Simulation summary

crystal	space group	system	measured	method	remark	result
antifluorite potassium sulfide	-	at 300 K	-	r2SCAN+rVV10	-	heat-carrier mean free path (median) 26 nm; median phonon group velocity (heat-carrying modes) 2.3 km/s; median τ_ph (heat carriers) 8.9 ps
monoclinic Y2SiO5(20-1)/cubic CoSi2(111)	-	-	-	r2SCAN+rVV10	an idealized interface; this method failed its lab check	inverse areal capacitance of the interface with ions held fixed 1.3 m²/F; excess equivalent oxide thickness Δt_eq at fixed ionic positions 0.5 Å
Ba3Sr3Ag2In	P-62m	-	-	DFT (r2SCAN)	-	mean Ba Bader volume 37.8 Å3; mean Sr Bader volume 26.7 Å3; mean Ag Bader volume 54.8 Å3; mean In Bader volume 68.1 Å3
rhombohedral bismuth ferrite	R3c	-1.5% uniaxial strain along [0001], other dimensions held	BiFeO3 (perovskite): saturation moment per atom 0.01 μB (in a saturating field, 5 K, weak ferromagnetism of canted antiferromagnet, epitaxial film, SQUID magnetometry)	DFT (PBEsol)	-	net magnetization 0.00 Bohr magnetons per atom
Ra2In2O5	Ima2	O_i	-	r2SCAN with HSE06 band edges	further charges may be stable	N_unpaired (q = -1) 1; N_unpaired (q = -2) 0.00
glassy AlZrSiOx (Al:Zr:Si = 38:35:27)	-	-	-	r2SCAN+rVV10	a learned potential made the glass; this method failed its lab check; its conductivities tend to be low	Allen–Feldman κ at 600 K 1.14 W/m·K
ordered GeTe0.25Se0.75	R3m	H_i	-	r2SCAN+rVV10 with HSE06 band edges	further charges may be stable	E(-/+) - E_VBM 0.09 eV; E_CBM - E(-/+) 0.28 eV
Ca4NiO6	R-3c	-	-	r2SCAN+U + spin-orbit coupling	The holes are so heavy that they may hop rather than move in bands, which the calculation assumes	n_i at 900 K 1.9e+16 per cm³
Hf4ZrC5	I4/m	-	-	DFT (r2SCAN)	-	unscreened intraband plasma energy 3.57 eV; lowest plasmon frequency 16.34 eV; solar absorptance α_s (opaque) 52 %; visible light transmittance of a 10 nm film 33 %; hyperbolic window width 0.00 eV; average imaginary part of the interband relative permittivity (800–2500 nm) 24
ordered Hf0.5Ti1.5GaN	P3m1	-	-	SevenNet-0 (machine-learned potential)	-	wavenumber of the lowest-lying optical phonon at the Brillouin zone centre (negative if imaginary) 52.77 cm⁻¹
SrPtH2Cl8	P-1	-	-	r2SCAN+rVV10	-	main component V_zz of the EFG tensor at Sr -6.39 ×10²¹ V/m²; (V_xx − V_yy)/V_zz at the Sr site 0.38; Sr NQCC (absolute value) 47.1 MHz; maximum strontium nuclear quadrupole resonance (NQR) frequency 7.76 MHz; main component V_zz of the EFG tensor at H 1.34 ×10²¹ V/m²; (V_xx − V_yy)/V_zz at the H site 0.08
YMn3Al2Ga2O12	C2/m	-	-	PBEsol+DMFT	not the ground state	highest long-lived on-site d-electron moment in the paramagnetic (PM) phase 3.957 μB; largest instantaneous d-electron local moment 4.034 μB
erbium(III) sulfide	Pnma	-	Er2S3 (P21/m): density 6.05 g/cm³	DFT (r2SCAN)	4f levels left out	hull distance 21 meV/atom; D_calc 6.85 g/cc
AuIn8Sn2	C2/m	-	-	DFT (r2SCAN)	-	number of 5s electrons per tin atom in filled states 1.5; centre of gravity of the occupied Sn 5s states with respect to the Fermi energy -6.77 eV; number of 5p electrons per tin atom in filled states 2.5; centre of gravity of the occupied Sn 5p states with respect to the Fermi energy -3.01 eV
CoThF6	R-3	-	-	r2SCAN+U	-	modulus of the Co atomic spin moment with SO coupling 2.65 μB; total spin moment (SOC included) 3.00 μB per formula unit
ordered Cs1.5Rb0.5MnBr4	P-3m1	-	-	hybrid DFT (HSE06)	-	calculated bandgap energy 4.79 eV
NiAuF5	C2/c	-	-	r2SCAN+U	-	average spin moment per Ni atom including induced moments 2 μB
La4Al3O10	I4/mmm	-	-	DFT (r2SCAN)	-	perceptual lightness L* 39; a* value 1; CIELAB b* -5; colour coordinate C* (CIELAB) 6
Ti2Pd2GaSb	Ama2	at 5 GPa	-	DFT (r2SCAN)	-	calculated bandgap energy 0.69 eV
glassy As–Te (27 at.% As and 73 at.% Te)	-	-	-	r2SCAN+rVV10	a learned potential made the glass	harmonic phonon specific heat at 500 K 0.218 kJ/(kg K); harmonic phonon specific heat at 600 K 0.218 kJ/(kg K)
La6AlTe2	P-62m	(10-10) surface plane, 14.9 Å film	-	HISS	-	density of states N(E) averaged over approximately E_F ± 0.2 eV 0.928 states/eV per atom
W5NiIr4	P4/mmm	-	-	DFT (r2SCAN)	-	R at λ = 450 nm 58 %; R at λ = 550 nm 57 %; R at λ = 633 nm 59 %; R at λ = 650 nm 59 %
C30H20Co2N6O8	P-1	-	-	r2SCAN+rVV10	-	elastic constant C24 -1.0 GPa; elastic constant C25 -1.1 GPa; elastic constant C26 -2.9 GPa; elastic constant C34 7.6 GPa; elastic constant C35 -2.1 GPa; elastic constant C36 -3.1 GPa
C3H7CdNO6	Pna2_1	-	-	r2SCAN+rVV10	-	m_e* 16.00 m_e
La2MgIrO6	P2_1/c	(11-3) surface plane, O-terminated, with 3 O beneath, from the bulk band edges	-	DFT (r2SCAN)	-	surface IP 4.76 eV
chalcopyrite AgAlS2	I-42d	at 300 K	-	DFT (r2SCAN)	-	κ_L along a 1.2 W/m·K; lattice thermal conductivity κ_l in the b direction 1.2 W/m·K; LTC along the c-axis 1.1 W/m·K
antiperovskite Ti3AlC(100)/cubic CdSe(110)	-	-	-	r2SCAN+rVV10	this method failed a lab check: work of separation	work of separation W_sep 1.58 J/m2
Sc2MgTi	P4/mmm	-	-	DFT (r2SCAN)	-	hyperbolic window width 0.00 eV; average imaginary part of the interband relative permittivity (800–2500 nm) 40
ordered Cd0.75Hg0.25S0.25Se0.75	P3m1	-	-	DFT (PBEsol)	-	wavenumber of the lowest-lying optical phonon at the Brillouin zone centre (negative if imaginary) 22.05 cm⁻¹
Nb3AlB8	P6/mmm	-	-	DFT (r2SCAN)	-	resistivity–mean free path product along the worst axis 17.0 ×10⁻¹⁶ Ω m²
MgPdF4	Cmmm	-	-	DFT (r2SCAN)	-	average spin moment per Pd atom including induced moments 2 μB
ordered MoS0.75Se0.25Te	P3m1	+3% biaxial strain in the (0001) plane, other dimensions held	-	r2SCAN+rVV10	-	average of the two in-plane principal stresses (tension taken as positive) 5.474 GPa